Compound; Space group; System; Method; Result
AuTi4S8; #216; -; r2SCAN; "convex hull distance ΔE_hull 54 meV per atom; cohesive energy 4.85 eV/atom; density of states at the Fermi level 0.50 per eV per atom; bare Sommerfeld coefficient 15.3 mJ/(mol K²); volumetric mass density 4.15 g/cm^3; formation energy with SOC -1.329 eV/atom"
Pt7Pd; #225; -; PBEsol+DMFT; γ_el 33.136 mJ/(mol K²)
TiNbVSn; F-43m; (110) surface, 6.8 Å film; PBEsol+DMFT; γ_el 25.396 mJ/(mol K²)
Mo2Ru; I4/mmm; -; PBEsol+DMFT; γ_el 10.596 mJ/(mol K²)
LaFe2SiN; #63; -; r2SCAN; "convex hull distance ΔE_hull 78 meV per atom; cohesive energy 5.29 eV/atom; density of states at the Fermi level 0.08 per eV per atom; bare Sommerfeld coefficient 1.00 mJ/(mol K²); volumetric mass density 6.50 g/cm^3"
EuHf2N3; #164; -; r2SCAN; "convex hull distance ΔE_hull 0.0 meV per atom; cohesive energy 6.71 eV/atom; density of states at the Fermi level 0.25 per eV per atom; bare Sommerfeld coefficient 3.54 mJ/(mol K²); volumetric mass density 11.76 g/cm^3; formation energy with SOC -1.833 eV/atom"
CuSb2Xe4F20; #82; -; r²SCAN+rVV10; "lattice vibrational entropy at 50 K 157 J/(mol K); lattice vibrational entropy at 100 K 340 J/(mol K); lattice vibrational entropy at 200 K 629 J/(mol K); lattice vibrational entropy at 298 K 842 J/(mol K); lattice vibrational entropy at 600 K 1269 J/(mol K); lattice vibrational entropy at 1000 K 1601 J/(mol K)"
Y4SbAs2Se; P2/m; -; r²SCAN+rVV10; "convex hull distance ΔE_hull 18 meV per atom; cohesive energy 5.44 eV/atom; density of states at the Fermi level 0.22 per eV per atom; bare Sommerfeld coefficient 4.24 mJ/(mol K²); volumetric mass density 5.74 g/cm^3; formation energy with SOC -1.813 eV/atom"